Calculated properties

Crystal & Space group & Method & Remark & Result \\
\hline
hexagonal Br$_3$La & - & B3LYP & - & cell volume V (8 atoms) 271.0 Å³ \\
tetragonal CuLiO & I4/mmm, no. 139 & r2SCAN+U & - & cell volume V 270.5 Å³; number of atoms in the cell 24 \\
rhombohedral Hf$_3$N$_5$Ti$_2$ & R$\bar{3}$m, no. 166 & PET-OMAD-S (machine-learned potential) & - & cell volume V (hexagonal axes) 316.7 Å³; number of formula units Z 3; volume per atom 10.56 Å³ \\
rhombohedral AuCu$_3$Mg$_2$ & R$\bar{3}$m, no. 166 & SevenNet-0 (machine-learned potential) & - & cell volume V (hexagonal axes, Z = 3) 281.5 Å³; volume per atom 15.64 Å³ \\
cubic AlCuPt & F$\bar{4}$3m, no. 216 & DFT (LDA) & - & cell volume V (12 atoms) 179.5 Å³ \\
trigonal CoFe & P$\bar{3}$m1, no. 164 & PET-OMat-S (machine-learned potential) & - & cell volume V (Z = 6) 137.0 Å³ \\
RbKMg2BiSb & Amm2 & SevenNet-0 (machine-learned potential) & - & cell volume V 1710 Å³; number of formula units Z 8 \\
tetragonal Ca$_2$H$_7$K$_3$ & I4/mmm, no. 139 & DFT (r2SCAN) & - & cell volume V (24 atoms) 450.7 Å³; volume per atom 18.78 Å³ \\
triclinic Br$_6$MnNa$_2$Rb & P1, no. 1 & r2SCAN+U+rVV10 & - & cell volume V 308.2 Å³; number of formula units Z 1; volume per atom 30.82 Å³ \\
Er5Sc11O24 & P-1 & DFT-PBEsol & - & cell volume V (40 atoms) 498.4 Å³ \\
hexagonal AsLaPt & P$\bar{6}$m2, no. 187 & PET-OMat-S (machine-learned potential) & - & cell volume V 68.04 Å³; number of formula units Z 1 \\
tetragonal GeSc$_2$SnV$_2$ & I4mm, no. 107 & DFT (r2SCAN) & - & cell volume V 232.8 Å³; number of formula units Z 2 \\
tetragonal O$_3$SrTi & - & DFT-PBEsol & - & cell volume V (Z = 4) 236.1 Å³ \\
trigonal AgCl$_2$Cu & P3m1, no. 156 & SevenNet-0 (machine-learned potential) & - & cell volume V 92.07 Å³; number of formula units Z 1 \\
Ag2CuPS4 & C2 & hybrid DFT (HSE06) & - & cell volume V 323.9 Å³; number of atoms in the cell 16 \\
orthorhombic Ir$_2$Pd$_2$S$_5$ & Pbcn, no. 60 & r2SCAN+rVV10 & - & cell volume V (Z = 4) 614.2 Å³; volume per atom 17.06 Å³ \\
cubic GeSe & - & DFT (LDA) & - & cell volume V 167.3 Å³; number of atoms in the cell 8; volume per atom 20.91 Å³ \\
hexagonal B$_2$Mg & - & DFT-PBE & - & cell volume V 28.80 Å³; number of atoms in the cell 3 \\
hexagonal ordered Na$_{0.5}$Li$_{0.5}$Se & P$\bar{6}$m2, no. 187 & DFT (LDA) & - & cell volume V 84.59 Å³; number of atoms in the cell 4; volume per atom 21.15 Å³ \\
monoclinic O$_3$SnTi & P2$_1$/m, no. 11 & SevenNet-l3i5 (machine-learned potential) & - & cell volume V 153.3 Å³; number of atoms in the cell 10 \\
rhombohedral BrHHfSe & R3m, no. 160 & DFT (LDA) & - & cell volume V (hexagonal axes) 211.1 Å³; number of formula units Z 3; volume per atom 17.59 Å³ \\
Ta2AuAl & I4/mmm & hybrid DFT (HSE06) & - & cell volume V (8 atoms) 133.5 Å³ \\
diamond-cubic Ge & Fd-3m & PET-OMat-S (machine-learned potential) & - & cell volume V (8 atoms) 191.9 Å³ \\
orthorhombic MgPdTiZr & Cmm2, no. 35 & r2SCAN+SOC & - & cell volume V 150.7 Å³; number of formula units Z 2 \\
rhombohedral Hg$_2$Pb$_5$S$_4$Se$_3$ & R3m, no. 160 & DFT (LDA) & - & cell volume V (hexagonal axes, 42 atoms) 1015 Å³ \\
tetragonal CaHf$_2$O$_6$Sr & P4/mmm, no. 123 & DFT-PBEsol & - & cell volume V 136.8 Å³; number of formula units Z 1 \\
orthorhombic O$_2$PbSr & Pmmn, no. 59 & MACE-MPA-0 (machine-learned potential) & doubtful: it relaxed to a cell whose proportions differ from the given one's by over 8% & cell volume V (8 atoms) 187.8 Å³ \\
monoclinic OSe & C2, no. 5 & r2SCAN+rVV10 & - & cell volume V (Z = 72) 2529 Å³ \\
monoclinic Ga$_3$SSbSe$_4$Te & Cm, no. 8 & hybrid DFT (HSE06) & - & cell volume V 576.5 Å³; number of formula units Z 2 \\
trigonal NbO$_6$Zr$_2$ & P$\bar{3}$m1, no. 164 & DFT-PBEsol & - & cell volume V 95.30 Å³; number of formula units Z 1 \\
rhombohedral MgO$_{13}$Te$_6$ & R$\bar{3}$, no. 148 & DFT (r2SCAN) & - & cell volume V (hexagonal axes, Z = 6) 1727 Å³; volume per atom 14.39 Å³ \\
orthorhombic AgHfHgTi & Cmm2, no. 35 & DFT (r2SCAN) & - & cell volume V (8 atoms) 153.8 Å³ \\